DFT results

compound & space group & method & real part of the dielectric constant at a wavelength of 633 nm & imaginary part of the relative permittivity at 633 nm \\
\hline
SrYSi₃ & Cmcm & r²SCAN & -1.6 & 9.6 \\
Ir₂Ga₉ & Pc & r²SCAN & 10 & 29 \\
Yb2Ru2O7 & Fd-3m & r²SCAN & 7.6 & 4.6 \\
Sr2NiScPO3 & P4/nmm & r²SCAN & 3.6 & 2.6 \\
ZrPtGa & P-62c & r²SCAN & 13 & 27 \\
Sc₂Pt₂Sn & C2/c & r²SCAN & 0.97 & 19 \\
CoNiZnSn & F4̄3m & r²SCAN & 3.4 & 13 \\
Rh₂Cu₂Zn₃ & R3̄m & r²SCAN & -4.5 & 17 \\
LaPd₆Ga₄ & P6̄m2 & r²SCAN & -2.2 & 18 \\
Y₂ZrIn & P4/mmm & r²SCAN & -4.5 & 18 \\
LaCuSb₂ & P4/nmm & r2SCAN+rVV10 & 7.7 & 14 \\
TiRhPdZn & F4̄3m & r²SCAN & 4.1 & 19 \\
La2RuCuN & P4/mmm & r²SCAN & -5.9 & 20 \\
Zr₃PdPt₂InAl₂ & Amm2 & r²SCAN & 6.9 & 33 \\
La3Pd4Ge4 & Immm & r²SCAN & 0.33 & 8.9 \\
Hf₂BSe & R3̄m & r²SCAN & 7.9 & 10 \\
Ti₄ZnAlC₂ & P6̄m2 & r²SCAN & 4.2 & 12 \\
AuIn₆Sn₂ & P6̄2m & r²SCAN & -34 & 29 \\
Hf₄ZnC₂As & P6̄m2 & r²SCAN & 4.1 & 8.9 \\
TiFe₄Rh & F4̄3m & r²SCAN & -8.2 & 30 \\
Sc₂Mg₃Zr & P4/mmm & r²SCAN & -2.2 & 24 \\
Ca₂Ag₇Al₃ & P2/m & r²SCAN & -11 & 8.8 \\
NdRu3B2 & P6/mmm & r²SCAN & -1.2 & 15 \\
Y₃ScSe₄ & Cmmm & r²SCAN & -4.9 & 2.2 \\
Y₂Se & Cmcm & r2SCAN+rVV10 & 2.6 & 11 \\
ZnGa₂Sn & Cmcm & r²SCAN & -49 & 39 \\
La2PS & P4/mmm & r2SCAN+rVV10 & 4.8 & 2.8 \\
Ag₅Zn & Cm & r²SCAN & -22 & 6.8 \\
Ta₂NbSb & P4₂/mmc & r²SCAN & 5.8 & 25 \\
MgZrGa & I4/mmm & r²SCAN & 3.0 & 18 \\
Sr₂Cu₃InSn₄ & P4̄m2 & r²SCAN & 5.7 & 19 \\
Hf₇B₄C₄ & Immm & r²SCAN & 11 & 15 \\